[r2SCAN meta-GGA] EuGaTeO6 in P312: hole effective mass in the ab plane = 4.2 m_0, m*_h,∥c = 4.0 m_0